When LiNbO2 (P63/mmc) is calculated with r²SCAN, the D_calc is 5.75 g/cm^3, the decomposition energy (negative if stable) is -116 meV per atom and the cohesive energy Ec is 6.03 eV per atom.

We ran r²SCAN on Fe2VAl (I4/mmm) (no spin) and found that its D_calc is 6.95 g/cm^3 and its cohesive energy Ec is 4.61 eV per atom.

We ran r²SCAN on KAgPdF4 (Pmmm) (no spin) and found that its D_calc is 4.72 g/cm^3 and its cohesive energy Ec is 3.43 eV per atom.

When Zr2NBr2 (R-3m) is calculated with r2SCAN+rVV10, the D_calc is 6.02 g/cm^3, the cohesive energy Ec is 5.64 eV per atom and the total DOS at the Fermi energy is 0.26 per eV per atom.

When AgCo2F6 (C2/m) is calculated with r2SCAN+U, the D_calc is 4.91 g/cm^3 and the decomposition energy (negative if stable) is 33 meV per atom.

When Cs4Mn5Fe3As8 (C222) is calculated with r²SCAN, the D_calc is 5.07 g/cm^3, the decomposition energy (negative if stable) is -3 meV per atom, the cohesive energy Ec is 3.35 eV per atom and the total DOS at the Fermi energy is 0.46 per eV per atom.

When Na6ZnS4 (P63mc) is calculated with r2SCAN+rVV10, the D_calc is 2.38 g/cm^3, the decomposition energy (negative if stable) is -19 meV per atom and the cohesive energy Ec is 3.14 eV per atom.

When η-Mn3N2 (I4/mmm) is calculated with r²SCAN, the D_calc is 6.05 g/cm^3, the decomposition energy (negative if stable) is -71 meV per atom, the cohesive energy Ec is 4.44 eV per atom and the total DOS at the Fermi energy is 0.28 per eV per atom.

When MoO2Cl2 (P21) is calculated with r2SCAN+D4, the D_calc is 3.00 g/cm^3 and the decomposition energy (negative if stable) is 46 meV per atom. In experiments on MoO2Cl2 (phase not stated), the density is 3.31 g/cm³ (290 K).

When full-Heusler Li2CaSn is calculated with GGA-PBE, the D_calc is 3.43 g/cm^3, the decomposition energy (negative if stable) is -48 meV per atom, the cohesive energy Ec is 2.59 eV per atom and the total DOS at the Fermi energy is 0.06 per eV per atom.

We ran r²SCAN on PbBe2TiO5 (R3m) and found that its D_calc is 6.18 g/cm^3, its decomposition energy (negative if stable) is 120 meV per atom and its cohesive energy Ec is 5.87 eV per atom.

When LaCrS3 (Pnma) is calculated with r2SCAN+rVV10, the D_calc is 4.87 g/cm^3, the decomposition energy (negative if stable) is -34 meV per atom and the cohesive energy Ec is 5.27 eV per atom. In the lab, LaCrS3 (monoclinic, P21/c) shows a density of 4.22 g/cm³ (single crystal, X-ray density).